Calculated properties

At the HSE06 hybrid DFT level, Cs4AcO4 (C2/m, no. 12) shows a computed E_gap of 0.97 eV.